Simulation summary

crystal	symmetry	functional	result
monoclinic Ni₂Cu₃Pt₃Al₂	#6	MACE-MPA-0 (machine-learned potential)	volume of the unit cell (Z = 1) 135.0 Å³
monoclinic Mg₇Hg₈ZnO₁₆	#12	r2SCANh	volume of the unit cell 848.0 Å³; number of formula units Z 2
L12 PdAu₃	#221	PBEsol	volume of the unit cell (Z = 1) 65.36 Å³; volume per atom 16.34 Å³
monoclinic TiTa₂AgZnSn₂Ge	#8	r2SCAN	volume of the unit cell 3051 Å³; number of atoms in the cell 160
tetragonal Gd₆Hg₂N	#123	r2SCAN	volume of the unit cell (9 atoms) 228.8 Å³
rhombohedral InZrN₂	#166	r2SCAN	volume of the unit cell (hexagonal axes) 150.6 Å³; number of formula units Z 3
Sc2InGaO6	R3	PBEsol	volume of the unit cell (hexagonal axes) 340.6 Å³; number of atoms in the cell 30
orthorhombic FrYMnTe₃	#63	r2SCAN+rVV10	volume of the unit cell (24 atoms) 886.8 Å³; volume per atom 36.95 Å³
orthorhombic Li₆TiSi	#31	r2SCAN	volume of the unit cell 1570 Å³; number of atoms in the cell 80; volume per atom 19.63 Å³
BeAg2GeSe4	Ama2	MACE-MPA-0 (machine-learned potential)	volume of the unit cell (Z = 4) 772.9 Å³; volume per atom 24.15 Å³
tetragonal SrAuZnSi₂	#119	WC	volume of the unit cell 189.9 Å³; number of formula units Z 2
tetragonal LaYTi₂O₆	#123	PBEsol	volume of the unit cell 116.3 Å³; number of formula units Z 1